Calculated properties

r2SCAN+rVV10 run on bilayer VSiTe3 finished: interfacial normal stiffness = 45.8 GPa/nm, interfacial shear stiffness = 15.3 GPa/nm, interlayer distance between facing atomic planes = 3.42 Å
r2SCAN+rVV10 run on bilayer GaSiTe finished: interfacial normal stiffness = 37.4 GPa/nm, interfacial shear stiffness = 13.0 GPa/nm, interlayer distance between facing atomic planes = 3.545 Å
r2SCAN+rVV10 run on bilayer CrOBr (remark: this method failed a lab check: normal stiffness) finished: interfacial normal stiffness = 47.7 GPa/nm